DFT results

According to PBEsol, ZrTaNb2 (space group Fm-3m, No. 225) has a lowest optical phonon at the zone centre (negative if imaginary) of 110.2 cm⁻¹, a mean linear thermal expansion coefficient at 300 K of 8.463 10⁻⁶/K, a mean Grüneisen parameter at 300 K of 1.793, a heat capacity at constant pressure at 300 K of 102.64 J/(mol K) and an entropy at 298.15 K of 164.60 J/(mol K).
According to r2SCAN, Sr3InO (space group Pm-3m, No. 221) has a lowest optical phonon at the zone centre (negative if imaginary) of 86.11 cm⁻¹, a mean linear thermal expansion coefficient at 300 K of 16.77 10⁻⁶/K, a mean Grüneisen parameter at 300 K of 1.504, a heat capacity at constant pressure at 300 K of 124.80 J/(mol K) and an entropy at 298.15 K of 207.50 J/(mol K).